Calculated properties

DFT-r2SCAN run on MgCu₂Au₈ [No. 12] finished: formation energy relative to the convex hull = 13 meV per atom, cohesive energy = 3.52 eV per atom, total DOS at the Fermi energy = 0.28 per eV per atom, bare linear specific-heat coefficient γb = 7.4 mJ/(mol K²), D_calc = 15.87 g/cm^3, formation energy per atom including spin-orbit coupling = -0.170 eV per atom
r2SCAN+U run on inverse spinel nickel gallate (NiGa2O4) [No. 74] finished: vibrational contribution to the entropy at 50 K = 3.5 J/(mol K), vibrational contribution to the entropy at 100 K = 21.0 J/(mol K), vibrational contribution to the entropy at 200 K = 69.3 J/(mol K), vibrational contribution to the entropy at 298 K = 115.5 J/(mol K), vibrational contribution to the entropy at 600 K = 219.1 J/(mol K), vibrational contribution to the entropy at 1000 K = 303.8 J/(mol K); vs lab value: NiGa2O4 (Fd-3m): standard entropy = 130.2 J/(mol K) (298 K)
DFT-r2SCAN run on Nb₁₂IrIn₃ [No. 47] finished: formation energy relative to the convex hull = 17 meV per atom, cohesive energy = 5.89 eV per atom, total DOS at the Fermi energy = 0.94 per eV per atom, bare linear specific-heat coefficient γb = 35.4 mJ/(mol K²), D_calc = 9.39 g/cm^3, formation energy per atom including spin-orbit coupling = -0.173 eV per atom
DFT-r2SCAN run on Ce₄Ni₆Al₂₃ [No. 12] finished: formation energy relative to the convex hull = 0.0 meV per atom, cohesive energy = 4.35 eV per atom, total DOS at the Fermi energy = 0.43 per eV per atom, bare linear specific-heat coefficient γb = 33.7 mJ/(mol K²), D_calc = 4.63 g/cm^3